DFT results

[Boltzmann equation in PET-MAD, on a structure that the potential relaxed and DFT didn't] hexagonal NaNbO2 (P-6m2, no. 187), temperature: 300: mean lattice thermal conductivity κL at 300 K (BTE, machine learning potential) = 29.92 W m-1 K-1, MLIP-BTE lattice thermal conductivity κL in the best-conducting direction at 300 K = 39.67 W m-1 K-1, lattice thermal conductivity along the least conductive direction at 300 K (BTE, machine-learned potential) = 10.42 W m-1 K-1, κph anisotropy ratio (max/min, 300 K, MLFF + BTE) = 3.81, average isotopically pure lattice thermal conductivity at 300 K (BTE, machine-learning potential) = 29.93 W m-1 K-1, average phonon linewidth as a percentage of frequency at 300 K from a BTE calculation with a machine learning potential (MLP) = 1.05 %
[r²SCAN+rVV10 with HSE06 band edges] LaOI on PdSe2: conduction band offset Ec(LaOI) − Ec(PdSe2) = 1.19 eV
[DFT (r2SCAN)] orthorhombic Fe6AlB2 (Immm, no. 71): magnetic moment = 1.57 Bohr magnetons per atom
[PET-OMat-S (machine-learned potential)] scheelite-type lutetium orthovanadate (I4_1/a, no. 88), uniaxial strain ∥ [100]: +1.6%: energy relative to the unstrained structure = 1.497 meV atom⁻¹, axial stress under uniaxial loading (tensile positive) = 2.629 GPa
[DFT (r2SCAN)] orthorhombic Ga3Sn5 (Cmmm, no. 65): enthalpy of formation = 0.23 eV per atom
[DFT (r2SCAN)] FePd on amorphous ZrO2 (remark: a learned potential made the glass; this method failed a lab check: effective work function on HfO₂): Φm,eff = 4.593 eV
[DFT (r2SCAN)] Li2MgPd2ZnGa2 (P-4m2): ε2^inter(0.5 eV) = 50, ε2^inter(0.75 eV) = 26, ε2^inter(1 eV) = 15, ε2^inter(1.25 eV) = 7.1, ε2^inter(1.5 eV) = 4.3, ε2^inter(2 eV) = 3.1
[DFT (r2SCAN)] monoclinic Sr2Pd6As (C2/m, no. 12): elastic stiffness C11 = 140 GPa, elastic stiffness C12 = 69.6 GPa, elastic stiffness C13 = 88.6 GPa, elastic stiffness C22 = 156 GPa, elastic stiffness C23 = 81.4 GPa, elastic stiffness C33 = 138 GPa
[PET-OMAD-S (machine-learned potential)] defect chalcopyrite ZnGa2Te4 (I-4): G_VRH = 20.74 GPa, E_Hill = 51.39 GPa, elastic constant C11 = 49.77 GPa, elastic constant C12 = 21.90 GPa, elastic constant C13 = 24.97 GPa, elastic constant C33 = 52.79 GPa
[DFT (r2SCAN)] cubic Pd6Bi2P (Fm-3m, no. 225): reflectance (λ = 450 nm) = 60 %, reflectance (λ = 550 nm) = 59 %, reflectance (λ = 633 nm) = 59 %, reflectance (λ = 650 nm) = 59 %
[DFT (r2SCAN)] tetragonal Ni2CoGa (I4/mmm, no. 139): μ0M = 0.58 T, spin polarization of the density of states at the Fermi level = -17 %
[r²SCAN with HSE06 band edges] rhombohedral In6MoO12 (R-3, no. 148), oxygen self-interstitial (O_i): zero-phonon line energy E_ZPL for capture of an electron by the defect with charge -1 = 1.86 eV, relaxation energy E_rel (electron capture, initial charge -1) = 1.19 eV, average vibrational quantum for electron capture by a centre of charge -1 = 59 meV, classical ΔEb for nonradiative electron capture at charge -1 = 0.10 eV
[DFT (r2SCAN)] orthorhombic CaCu2TiS4 (I222, no. 23), at p = 3 GPa: calculated band gap = 0.00 eV
[hybrid DFT (HSE06)] monoclinic Li3(SO3)(OH) (P2_1/m, no. 11): calculated minimum direct energy gap = 6.85 eV, calculated energy gap including spin-orbit interaction = 6.60 eV
[DFT (PBEsol)] orthorhombic Sc5Ni2Al3 (Cmcm, no. 63): smallest principal value of the phonon-limited resistivity tensor at 300 K = 74.03 micro-ohm cm, ratio of the largest to the smallest principal resistivity = 1.66, ρph(77 K) from Ziman's resistivity formula = 14.35 micro-ohm cm, relative temperature coefficient of the electron-phonon resistivity, d(ln ρ)/dT, at 300 K = 0.366 % per K, electron momentum relaxation time at 300 K (Drude model) = 12.0 fs, ħω_p (PBEsol) = 2.11 eV
[DFT (r2SCAN)] Rh7Ir3 (C2/m): shear elastic modulus = 185 GPa, Young's modulus of elasticity = 464 GPa, Poisson ratio = 0.25, density = 15.5 g/cm3, bulk modulus = 312 GPa, elastic anisotropy index Aᵁ = 0.24
[DFT (r2SCAN)] monoclinic BaCu2SnS4 (CBTS) (C2, no. 5): highest polar longitudinal optical phonon frequency = 376 1/cm
[DFT (r2SCAN)] orthorhombic Ru3Ir4Co (Amm2, no. 38), uniaxial strain ∥ [100]: +3%: mean atomic volume = 13.7 Å^3/atom
[r²SCAN with spin–orbit coupling] orthorhombic Ag2HgGeO4 (Fmm2, no. 42), p-type carriers (remark: The undoped crystal's own electrons and holes change the coefficient by 10 μV/K or more up to 10²¹ per cm³ at 300 K, up to 10²¹ at 600 K and up to 10²¹ at 900 K, and the second set's often at heavier doping and lower temperature too. Those values, of which some even have their sign reversed, hang on the overlap, and on giving electrons and holes the same relaxation time. r2SCAN can close a real gap. HSE06 gives these bands a gap of 0.81 eV): absolute Seebeck coefficient S(T = 900 K) at doping level N = 1e+18 cm⁻³ = -64 uV/K, absolute Seebeck coefficient S(T = 900 K) at doping level N = 1e+19 cm⁻³ = -63 uV/K, absolute Seebeck coefficient S(T = 900 K) at doping level N = 1e+20 cm⁻³ = -58 uV/K, absolute Seebeck coefficient S(T = 900 K) at doping level N = 1e+21 cm⁻³ = 9 uV/K
[DFT (r2SCAN)] ZnGaGeN3 (Pna21): mean atomic volume = 11.3 Å^3/atom
[DFT (r2SCAN)] VNi4Al5 (P4/mmm): logarithmic volume derivative of the magnetic moment = 4.92, bulk modulus = 151 GPa
[HSE03] W2MoGeC4 (P3m1), +1% biaxial strain in the (11-20) plane, other dimensions held: mean density of states in a window of roughly ±0.2 eV centred on EF = 0.382 states/eV per atom, energy relative to the unstrained structure = 4.065 meV atom⁻¹, average in-plane stress (tensile positive) = 5.235 GPa
[DFT (r2SCAN)] BaLa2MnN4 (Cmcm): Bader partial charge averaged over Ba sites = 1.39 e, Bader partial charge averaged over La sites = 1.82 e, Bader partial charge averaged over Mn sites = 1.39 e, Bader partial charge averaged over N sites = -1.60 e
[r²SCAN+U] orthorhombic FeF4 (iron tetrafluoride) (P2_12_12_1, no. 19): occupation n_3d per Fe atom = 5.5, VBM-referenced center of mass of the occupied Fe 3d partial DOS = -5.34 eV, occupation n_2p per F atom = 5.5, VBM-referenced center of mass of the occupied F 2p partial DOS = -2.21 eV